According to r2SCAN, RhPt3B in Immm has a 400–700 nm absorption cross section per volume of a sphere in water in the small-particle limit of 20 μm²/μm³ and a 700–1350 nm absorption cross section per volume of a sphere in water in the small-particle limit of 3.2 μm²/μm³.
At the PBEsol level, orthorhombic LuTi2N2 in Immm shows an atomic volume of 12.8 Å^3/atom.